Computed values

At the r2SCAN level, barite-type plumbous sulfate shows a volume of the conventional unit cell (Z = 4) of 319.9 Å³ and a volume per atom of 13.33 Å³.
According to PBEsol, CsLaMoO5 in P4/nmm has a volume of the conventional unit cell (Z = 2) of 297.3 Å³.
According to r2SCAN, NaZrPO5 in C2/c has a volume of the conventional unit cell of 410.1 Å³ and a number of formula units Z of 4.
According to CHGNet 0.3.0 (machine-learned potential), rock-salt yttrium monoantimonide in Fm-3m has a volume of the conventional unit cell of 240.1 Å³, a number of formula units Z of 4 and a volume per atom of 30.02 Å³.
According to r2SCAN+U, monoclinic NaTl2NpBr6 in P2_1/c has a volume of the conventional unit cell (20 atoms) of 690.4 Å³ and a volume per atom of 34.52 Å³.
According to PET-OMat-S (machine-learned potential), rhombohedral In6Al2Sb3As5 in R3m has a volume of the conventional unit cell (hexagonal axes) of 1467 Å³ and a number of formula units Z of 3.
At the BLYP level, trigonal In2Al2PAs3 in P3m1 shows a volume of the conventional unit cell (8 atoms) of 218.4 Å³ and a volume per atom of 27.30 Å³.
At the PET-OMAD-S (machine-learned potential) level, rhombohedral BaRh2In in R-3m shows a volume of the conventional unit cell (hexagonal axes) of 301.8 Å³ and a number of atoms in the cell of 12.
At the r2SCAN level, tetragonal B2NP in I-42d shows a volume of the conventional unit cell of 137.6 Å³ and a number of atoms in the cell of 16.
At the r2SCAN level, ScPtCu2 in I4/mmm shows a volume of the conventional unit cell of 115.3 Å³ and a number of formula units Z of 2.
At the PBE+D3 level, tetragonal Ga4AlSb5 in I-4 shows a volume of the conventional unit cell of 595.9 Å³ and a number of atoms in the cell of 20.
At the PBEsol level, hexagonal InAg6Al in P-6m2 shows a volume of the conventional unit cell of 136.0 Å³, a number of atoms in the cell of 8 and a volume per atom of 16.99 Å³.
According to r2SCAN, orthorhombic TlCdHfF7 in Cmcm has a volume of the conventional unit cell (40 atoms) of 639.6 Å³ and a volume per atom of 15.99 Å³.
At the SevenNet-l3i5 (machine-learned potential) level, orthorhombic HfZr2O6 in Immm shows a volume of the conventional unit cell of 202.0 Å³ and a number of formula units Z of 2.
At the SevenNet-0 (machine-learned potential) level, cubic Fe13Ge3 in Pm-3m shows a volume of the conventional unit cell (Z = 1) of 188.6 Å³.
According to revTPSS, tetragonal Y2SO6 in I-42m has a volume of the conventional unit cell of 230.0 Å³ and a number of formula units Z of 2.